First-principles data

BaPb3-type YAl3 by r2SCAN meta-GGA (remark: without LO-TO splitting) => highest Γ-point phonon frequency 317 cm^-1
Sc3GaAl2N6 (space group P3m1, trigonal), in the unit cell of In3GaAl2N6 by HSE06 hybrid DFT (remark: without LO-TO splitting) => highest Γ-point phonon frequency 764 cm^-1
PrB2O4Cl (space group P-1, triclinic) by r2SCAN meta-GGA (remark: without LO-TO splitting) => highest Γ-point phonon frequency 1474 cm^-1
Na2Ni(SeO4)2·2H2O (space group P-1, triclinic) by r²SCAN+U (remark: without LO-TO splitting) => highest Γ-point phonon frequency 3409 cm^-1